Task: estimate the r2SCAN result for Hf2Ti3Ni2Os3 [Pmma].
Answer: unit cell volume 303.8 Å³ and number of atoms in the cell 20

Q: What does LDA give for CaNiSn [P4/nmm]?
A: The unit cell volume (Z = 2) is 125.8 Å³ and the volume per atom is 20.96 Å³.

Task: estimate the r²SCAN+rVV10 result for Pd$_3$RbAsTe$_3$ [R3m].
Answer: unit-cell volume (hexagonal axes) 711.1 Å³ and number of formula units Z 3

Task: estimate the r2SCAN result for Ga$_3$SbAs$_2$ [I-4m2].
Answer: volume of the conventional unit cell 296.9 Å³ and number of atoms in the cell 12

Q: What does r2SCAN give for BiTiVO6 [P21212]?
A: The unit cell volume is 218.3 Å³, the number of atoms in the cell is 18 and the volume per atom is 12.13 Å³.

Q: What does MACE-MPA-0 (machine-learned potential) give for Mo$_2$S$_3$Te [Ima2]?
A: The unit cell volume is 487.5 Å³, the number of atoms in the cell is 24 and the volume per atom is 20.31 Å³.

Q: What does MACE-MPA-0 (machine-learned potential) give for Pb$_4$Rb$_3$CsI$_{12}$ [Pm]?
A: The cell volume V is 939.3 Å³ and the number of formula units Z is 1.

Q: What does r²SCAN+rVV10 give for Zr2Br3Cl [Pm]?
A: The volume of the unit cell is 144.5 Å³ and the number of formula units Z is 1.

Task: estimate the HSE03 result for MnMoV$_2$ [F-43m].
Answer: conventional cell volume 205.0 Å³ and number of atoms in the cell 16

Q: What does PBEsol give for InNi$_2$Pu$_2$ [P4/mbm] (remark: not the ground state)?
A: The unit cell volume is 188.7 Å³, the number of formula units Z is 2 and the volume per atom is 18.87 Å³.

Task: estimate the r2SCAN result for Zn$_4$Ge$_2$O$_{10}$ [Imm2].
Answer: cell volume 460.2 Å³ and number of formula units Z 2

Task: estimate the PBE result for In$_3$YTe$_4$ [I422].
Answer: cell volume (16 atoms) 474.6 Å³ and volume per atom 29.66 Å³

Task: estimate the r²SCAN+rVV10 result for SnHgK$_2$Po$_4$ [I-42m].
Answer: volume of the conventional unit cell 573.1 Å³, number of formula units Z 2 and volume per atom 35.82 Å³

Q: What does r2SCAN give for TiZr$_2$N$_4$ [C2/m]?
A: The cell volume (Z = 4) is 318.4 Å³.

Task: estimate the r2SCAN result for AuHf$_2$ [I4/mmm].
Answer: unit cell volume (6 atoms) 121.0 Å³

Task: estimate the r2SCAN result for Y3WC3 [Cmcm].
Answer: unit cell volume (28 atoms) 483.3 Å³

Q: What does PBE give for Pt2P [P4/nmm]?
A: The volume of the unit cell is 94.83 Å³ and the number of atoms in the cell is 6.

Q: What does r2SCAN give for Ag$_5$TlF$_6$ [C2/m]?
A: The conventional cell volume (Z = 2) is 367.2 Å³ and the volume per atom is 15.30 Å³.

Q: What does r²SCAN+rVV10 give for CoMoTeO6 [P21212]?
A: The volume of the conventional unit cell is 229.7 Å³ and the number of atoms in the cell is 18.

Q: What does r2SCAN give for GaHg$_2$AgTe$_4$ [I-42m]?
A: The unit cell volume is 528.8 Å³, the number of formula units Z is 2 and the volume per atom is 33.05 Å³.

Task: estimate the HISS result for MoZn2Al [P4/mmm].
Answer: unit cell volume 56.81 Å³ and number of formula units Z 1

Q: What does EAM (force field) give for PtFe$_2$Ta [I-4m2]?
A: The conventional cell volume (Z = 2) is 106.6 Å³.

Q: What does r2SCAN give for Al$_2$AgTa [P4/mmm]?
A: The unit cell volume is 65.48 Å³, the number of formula units Z is 1 and the volume per atom is 16.37 Å³.

Task: estimate the HSE06+D3 result for AlInAg$_2$Se$_4$ [I-4].
Answer: conventional cell volume (16 atoms) 404.0 Å³